Simulation summary

Crystal & Symmetry & Functional & Hole conductivity effective mass (directional harmonic mean) [m_e] \\
\hline
Cd$_{5}$HgZn$_{2}$Te$_{8}$ & P3m1, no. 156 & AM05 & 0.126 \\